DFT results

1. Rb3GaO3 (C2/m), at 300 K: r2SCAN meta-GGA intragrain lattice thermal conductivity along a for a grain size of 100 nm 1.1 W m-1 K-1, lattice thermal conductivity along the b axis within a single 100 nm grain 0.69 W m-1 K-1, κL along c in a single 100 nm grain 0.88 W m-1 K-1
2. F6 Ni1 Sc1 (No. 148), 600 K: r2SCAN+U intragrain lattice thermal conductivity along a for a grain size of 100 nm 2.6 W m-1 K-1, lattice thermal conductivity along the b axis within a single 100 nm grain 2.6 W m-1 K-1, κL along c in a single 100 nm grain 3.3 W m-1 K-1
3. Cs2 Mn3 S4 (No. 72), 300 K: r2SCAN+rVV10 intragrain lattice thermal conductivity along a for a grain size of 100 nm 1.8 W m-1 K-1, lattice thermal conductivity along the b axis within a single 100 nm grain 1.5 W m-1 K-1, κL along c in a single 100 nm grain 0.96 W m-1 K-1
4. Al1 Ir1 La1 O6 (No. 163), 600 K: r2SCAN meta-GGA intragrain lattice thermal conductivity along a for a grain size of 100 nm 2.3 W m-1 K-1, lattice thermal conductivity along the b axis within a single 100 nm grain 2.3 W m-1 K-1, κL along c in a single 100 nm grain 1.9 W m-1 K-1
5. Ni4 Sb4 Ti3 (No. 121), 300 K: r2SCAN meta-GGA intragrain lattice thermal conductivity along a for a grain size of 100 nm 5.3 W m-1 K-1, lattice thermal conductivity along the b axis within a single 100 nm grain 5.3 W m-1 K-1, κL along c in a single 100 nm grain 4.8 W m-1 K-1
6. Ca3 Ge1 O1 (No. 62), 600 K: r2SCAN meta-GGA intragrain lattice thermal conductivity along a for a grain size of 100 nm 1.5 W m-1 K-1, lattice thermal conductivity along the b axis within a single 100 nm grain 1.4 W m-1 K-1, κL along c in a single 100 nm grain 1.5 W m-1 K-1
7. Ge1 O8 P2 Pb1 (No. 15), 600 K: r2SCAN meta-GGA intragrain lattice thermal conductivity along a for a grain size of 100 nm 0.87 W m-1 K-1, lattice thermal conductivity along the b axis within a single 100 nm grain 1.4 W m-1 K-1, κL along c in a single 100 nm grain 1.1 W m-1 K-1
8. In2 S3 Te1 Zn1 (No. 10), 600 K: r2SCAN+rVV10 intragrain lattice thermal conductivity along a for a grain size of 100 nm 1.7 W m-1 K-1, lattice thermal conductivity along the b axis within a single 100 nm grain 2.2 W m-1 K-1, κL along c in a single 100 nm grain 0.50 W m-1 K-1
9. FeGa (R-3m), at 600 K: r2SCAN meta-GGA (remark: metallic, and in good metals electrons carry most of the heat; the lattice part leaves out scattering by electrons, so may be too high) intragrain lattice thermal conductivity along a for a grain size of 100 nm 1.2 W m-1 K-1, lattice thermal conductivity along the b axis within a single 100 nm grain 1.2 W m-1 K-1, κL along c in a single 100 nm grain 1.5 W m-1 K-1
10. defect chalcopyrite CdAl2Te4, 600 K: r2SCAN+rVV10 intragrain lattice thermal conductivity along a for a grain size of 100 nm 1.1 W m-1 K-1, lattice thermal conductivity along the b axis within a single 100 nm grain 1.1 W m-1 K-1, κL along c in a single 100 nm grain 1.2 W m-1 K-1
11. Cu1 Ni2 O6 Te1 (No. 1), 600 K: r2SCAN+U intragrain lattice thermal conductivity along a for a grain size of 100 nm 3.3 W m-1 K-1, lattice thermal conductivity along the b axis within a single 100 nm grain 3.0 W m-1 K-1, κL along c in a single 100 nm grain 3.1 W m-1 K-1
12. O8 Sn3 Sr2 (No. 186), 300 K: r2SCAN meta-GGA intragrain lattice thermal conductivity along a for a grain size of 100 nm 3.6 W m-1 K-1, lattice thermal conductivity along the b axis within a single 100 nm grain 3.6 W m-1 K-1, κL along c in a single 100 nm grain 2.5 W m-1 K-1
13. Mn1 O6 Sn1 Te1 (No. 163), 300 K: r2SCAN+U intragrain lattice thermal conductivity along a for a grain size of 100 nm 5.9 W m-1 K-1, lattice thermal conductivity along the b axis within a single 100 nm grain 5.9 W m-1 K-1, κL along c in a single 100 nm grain 3.2 W m-1 K-1
14. AlAsO4 (P3121), at 300 K: r2SCAN meta-GGA intragrain lattice thermal conductivity along a for a grain size of 100 nm 2.4 W m-1 K-1, lattice thermal conductivity along the b axis within a single 100 nm grain 2.4 W m-1 K-1, κL along c in a single 100 nm grain 4.8 W m-1 K-1
15. Al1 Ca3 P3 (No. 62), 600 K: r2SCAN meta-GGA intragrain lattice thermal conductivity along a for a grain size of 100 nm 1.1 W m-1 K-1, lattice thermal conductivity along the b axis within a single 100 nm grain 2.4 W m-1 K-1, κL along c in a single 100 nm grain 1.2 W m-1 K-1
16. Al1 O6 Sc3 (No. 148), 300 K: r2SCAN meta-GGA intragrain lattice thermal conductivity along a for a grain size of 100 nm 11 W m-1 K-1, lattice thermal conductivity along the b axis within a single 100 nm grain 11 W m-1 K-1, κL along c in a single 100 nm grain 9.2 W m-1 K-1
17. brannerite-type CoV2O6, 300 K: r2SCAN+U intragrain lattice thermal conductivity along a for a grain size of 100 nm 3.2 W m-1 K-1, lattice thermal conductivity along the b axis within a single 100 nm grain 5.8 W m-1 K-1, κL along c in a single 100 nm grain 3.2 W m-1 K-1
18. Cr1 Ga1 O6 Pt1 (No. 102), 600 K: r2SCAN meta-GGA (remark: metallic, and in good metals electrons carry most of the heat; the lattice part leaves out scattering by electrons, so may be too high) intragrain lattice thermal conductivity along a for a grain size of 100 nm 6.2 W m-1 K-1, lattice thermal conductivity along the b axis within a single 100 nm grain 6.2 W m-1 K-1, κL along c in a single 100 nm grain 6.7 W m-1 K-1
19. Ca1 La2 Te4 (No. 10), 600 K: r2SCAN+rVV10 intragrain lattice thermal conductivity along a for a grain size of 100 nm 0.74 W m-1 K-1, lattice thermal conductivity along the b axis within a single 100 nm grain 1.2 W m-1 K-1, κL along c in a single 100 nm grain 0.93 W m-1 K-1
20. Ba1 N2 Si1 (No. 64), 600 K: r2SCAN meta-GGA intragrain lattice thermal conductivity along a for a grain size of 100 nm 4.6 W m-1 K-1, lattice thermal conductivity along the b axis within a single 100 nm grain 1.4 W m-1 K-1, κL along c in a single 100 nm grain 4.3 W m-1 K-1
21. O10 Sc2 Se3 (No. 14), 300 K: r2SCAN meta-GGA lattice thermal conductivity along the b axis within a single 100 nm grain 1.0 W m-1 K-1, κL along c in a single 100 nm grain 0.73 W m-1 K-1
22. Cr1 O8 P2 (No. 15), 600 K: r2SCAN meta-GGA intragrain lattice thermal conductivity along a for a grain size of 100 nm 3.8 W m-1 K-1, lattice thermal conductivity along the b axis within a single 100 nm grain 2.7 W m-1 K-1, κL along c in a single 100 nm grain 1.8 W m-1 K-1
23. CdBeSe2 (Pna21), at 600 K: r2SCAN meta-GGA intragrain lattice thermal conductivity along a for a grain size of 100 nm 1.4 W m-1 K-1, lattice thermal conductivity along the b axis within a single 100 nm grain 1.8 W m-1 K-1, κL along c in a single 100 nm grain 1.6 W m-1 K-1
24. B1 C1 Li1 (No. 194), 600 K: r2SCAN meta-GGA intragrain lattice thermal conductivity along a for a grain size of 100 nm 56 W m-1 K-1, lattice thermal conductivity along the b axis within a single 100 nm grain 56 W m-1 K-1, κL along c in a single 100 nm grain 8.8 W m-1 K-1